Simulation summary

Calculations on Ca4Au4AsP3 in Imm2 with DFT (PBEsol) yield a G_H of 39.01 GPa, a modulus of elasticity (Hill average) of 99.95 GPa, a frequency of the highest optical mode at Γ in the computed cell of 319.3 cm-1, a mixing energy relative to CaAuAs and CaAuP in the P63mc structure of 2.489 meV/atom, a Poisson's ratio ν_H in the Hill approximation of 0.281 and a polycrystalline longitudinal sound velocity of 4.138 km/s.
With LAK, we obtain for MnNF in #31 (at 4 GPa) a maximum atom-resolved spin moment of 2.594 Bohr magnetons.
With r²SCAN+rVV10, we obtain for NbTe2 (niobium ditelluride) in #194 an energy per unit area required to peel a layer from the bulk of 22.3 meV Å⁻², a per-atom exfoliation energy of 88 meV/atom and a monolayer ionization energy of 5.19 eV.
With r²SCAN+rVV10, we obtain for KAgTeBr6 in #149 a principal EFG component V_zz at the K site of -0.21 ×10²¹ V/m², a η_Q(K) of 0.02, an abs(C_Q) for K of 0.300 MHz, a highest ν_NQR(K) of 0.150 MHz, a principal EFG component V_zz at the Ag site of 0.94 ×10²¹ V/m² and a η_Q(Ag) of 0.01.
With HSE06 hybrid DFT, we obtain for Mg3BN3 (magnesium boron nitride) in #123 a lowest energy change on exchanging the positions of two dissimilar atoms of 2.54 eV.
With r2SCAN meta-GGA, we obtain for RbTlO in #160 a static ε_r of 12.
Calculations on WFe4 in #87 with PET-OMat-S (machine-learned potential) yield a lowest q = 0 optical phonon frequency ν_opt (minus sign if imaginary) of 154.4 cm-1.
Calculations on ordered CdTe0.25Se0.75 in #215 with strained cells' levels (r²SCAN, without spin-orbit coupling) yield a deformation potential constant E_1 for electrons of 3.9 eV.
With r2SCAN meta-GGA, we obtain for Li5NBr2 in #71 (at 4 GPa) (remark: without LO-TO splitting) a highest-frequency Γ mode without LO–TO splitting of 734 cm-1.
Calculations on Ca2MgF6 in #139 with DFT (PBEsol) yield a ΔH_f of -3.6 eV atom⁻¹.
Calculations on FeAlO4 in I41md with WC (remark: not the ground state) yield a computed gap between the highest occupied and lowest unoccupied levels of 0.000 eV.
Calculations on Ni7Ge in #225 with r2SCAN meta-GGA yield a G of 95 GPa and an elastic modulus of 247 GPa.
With r²SCAN + SOC, we obtain for HfSe2 (hafnium diselenide) in #166 (remark: The undoped crystal's own electrons and holes change the coefficient by 10 μV/K or more up to 10¹⁸ per cm³ at 600 K and up to 10¹⁹ at 900 K, and the second set's often at heavier doping and lower temperature too. Those values hang on the gap, and on giving electrons and holes the same relaxation time. r2SCAN usually makes a gap too narrow. HSE06 gives these bands a gap of 0.83 eV) a ratio of a-axis electrical conductivity to relaxation time at 300 K without doping of 0.00014 ×10¹⁸ per Ω m s, a ratio of a-axis electrical conductivity to relaxation time at 600 K without doping of 0.066 ×10¹⁸ per Ω m s, a ratio of a-axis electrical conductivity to relaxation time at 900 K without doping of 0.67 ×10¹⁸ per Ω m s, an undoped conductivity σ along lattice vector c divided by scattering time τ at 300 K of 2.8e-05 ×10¹⁸ per Ω m s, an undoped conductivity σ along lattice vector c divided by scattering time τ at 600 K of 0.016 ×10¹⁸ per Ω m s and an undoped conductivity σ along lattice vector c divided by scattering time τ at 900 K of 0.19 ×10¹⁸ per Ω m s.
Calculations on C_O in a-Al42.86N14.29O42.86 (site average) with HSE06 hybrid DFT (remark: this method failed its lab check in oxides; a learned potential made the glass) yield an effective correlation energy U for charge state +1 of 0.26 eV, an effective correlation energy U for charge state 0 of 0.51 eV and an effective correlation energy U for charge state -1 of 0.32 eV.
Calculations on TiV3Al2C2 in #156 with r2SCAN meta-GGA yield a principal EFG component V_zz at the Ti site of 2.85 ×10²¹ V/m², a η_Q(Ti) of 0.00, an abs(C_Q) for Ti of 17.0 MHz and a highest ν_NQR(Ti) of 3.65 MHz.
Calculations on Ti6Pb2O in #164 with DFT (PBEsol) yield a ΔH_f of -0.8 eV atom⁻¹.
With the study of a defect (r²SCAN, against HSE06's band edges), we obtain for interstitial P in inverse spinel Zn2SnO4 in Imma a defect formation energy E_f (E_F at midgap, most favorable chemical potentials) of 0.94 eV and an energy to form the interstitial from its elemental reservoir at a mid-gap Fermi level of -1.01 eV.
Calculations on La2AuGaTe5 in #36 with r²SCAN + SOC yield a VB spin splitting of 7 meV, a valence-band linear Rashba/Dresselhaus spin-splitting coefficient of 0.71 eV Å, a spin splitting Δ_CB of 5 meV and a spin-splitting coefficient α_CB of 0.42 eV Å.
Calculations on PaPuO6 in #87 with r2SCAN meta-GGA yield an E(VB) − E(VB−1) in the spin channel of the valence-band maximum of 0.35 eV.
With r²SCAN+U, we obtain for V3O5 in P2/c an electron effective mass of 9.90 m_0.
Calculations on Ag_Ti in Hf2NbTi2C5 in #166 (1 of 8 replaced) with HSE06 hybrid DFT yield a N(E) within ~0.4 eV of E_F of 0.232 states/eV per atom.
Calculations on Sn-119 Mossbauer data on SrZnSnSe4 in #40 with r²SCAN+rVV10 yield a Sn isomer shift δ (vs. CaSnO3 or SnO2) of 1.60 mm/s, a QS(Sn) of 0.50 mm/s, a principal EFG component V_zz at the Sn site of -5.98 ×10²¹ V/m² and a η_Q(Sn) of 0.24.
Calculations on GdYbAg2 in #225 with r2SCAN meta-GGA yield a color coordinate L* of 74, an a* (CIELAB colour) of 9, a CIELAB b* of -2 and a C*_ab of 9.
With AM05, we obtain for La7In in #225 a lowest q = 0 optical phonon frequency ν_opt (minus sign if imaginary) of 24.74 cm-1.